Computed values

SevenNet-l3i5 (machine-learned potential) run on Mg2HgBeS4 in R3m, #160 finished: volume of the conventional unit cell (hexagonal axes) = 522.8 Å³, number of formula units Z = 3
r2SCAN run on Ni2Pd2PtFe2 in C2/m, #12 finished: unit cell volume (14 atoms) = 183.6 Å³, volume per atom = 13.12 Å³
optB86b-vdW run on In2ZnSc in P4/mmm, #123 finished: volume of the conventional unit cell = 80.87 Å³, number of atoms in the cell = 4
PBE run on Mg3HgS3Se in P3m1, #156 finished: volume of the conventional unit cell = 199.7 Å³, number of formula units Z = 1